rev-vdW-DF2 gives trigonal TaHSe in P$\bar{3}$m1 a total magnetic moment per formula unit of 0.00 μB. r2SCAN+rVV10 gives PbSb2F14 in P-1 a total magnetic moment per formula unit of 0.00 μB. r2SCAN gives tetragonal Zr$_3$NbCu$_2$ in P4/mmm a total magnetic moment per formula unit of 0.00 μB. r2SCAN gives monoclinic W$_4$Cr$_2$Al$_3$C$_3$ in C2/c a total magnetic moment per formula unit of 4.31 μB. r2SCAN gives hexagonal CrPt$_5$ in P$\bar{6}$2m a total magnetic moment per formula unit of 0.00 μB. r2SCAN+U predicts that orthorhombic Sr$_2$Pb$_2$CuFeO$_6$ in Pmc2$_1$ has a total magnetic moment per formula unit of 0.00 μB. r2SCAN+U+rVV10 predicts that rhombohedral CsMoCl$_6$ in R3m has a total magnetic moment per formula unit of 1.00 μB. HSE06 gives CoNi3 in I4/mmm (remark: doubtful: the run may have ended in a false, metastable or unconverged electronic or spin state) a total magnetic moment per formula unit of 4.27 μB. HSE06 gives orthorhombic SrCu$_3$O$_4$ in Cmmm a total magnetic moment per formula unit of 0.00 μB. LDA gives MnCoNi6 in P4/mmm a total magnetic moment per formula unit of 8.31 μB. PBEsol gives trigonal BaOsFeO$_6$ in P312 (remark: doubtful) a total magnetic moment per formula unit of 0.03 μB. r2SCAN+rVV10 predicts that orthorhombic Sb$_2$Te$_3$ in Pnma has a total magnetic moment per formula unit of 0.00 μB.